Within PBEsol, cubic AgIF6 (#225) is found to have a unit cell volume of 675.5 Å³ and a number of atoms in the cell of 32. Within r²SCAN, Cr3Al8 (C2/m) is found to have a unit-cell volume of 325.8 Å³, a number of formula units Z of 2 and a volume per atom of 14.81 Å³. hexagonal MnFeAs (#189) was studied in r²SCAN, where its unit cell volume (9 atoms) equals 127.4 Å³. Within PBEsol, MoPt2-type CrNi2 (Immm) is found to have a unit cell volume (6 atoms) of 62.88 Å³. Within r2SCAN+rVV10, trigonal SnBiSb (#156) is found to have a volume of the conventional unit cell (Z = 1) of 90.66 Å³. Within r²SCAN, tetragonal Ca2YCP (#123) is found to have a volume of the unit cell (5 atoms) of 111.7 Å³. monoclinic Ba2In2Al (#12) was studied in r²SCAN, where its conventional cell volume (Z = 4) equals 702.2 Å³ and its volume per atom equals 35.11 Å³. orthorhombic GeBi2S2Te2 (#25) was studied in optB88-vdW, where its volume of the conventional unit cell equals 448.6 Å³ and its number of formula units Z equals 2. Pb4SeSTe2 (P2/m) was studied in PBE, where its conventional cell volume equals 257.3 Å³ and its number of formula units Z equals 1. Within vdW-DF3-opt2, orthorhombic InI (#63) is found to have a volume of the conventional unit cell (8 atoms) of 291.8 Å³ and a volume per atom of 36.48 Å³. Li2Ba2TeO6 (R-3m) was studied in r²SCAN, where its cell volume (hexagonal axes, Z = 3) equals 447.8 Å³. Within HSE06+D3(BJ), ZrSe2 (Cmc21) is found to have a cell volume V (Z = 4) of 289.6 Å³.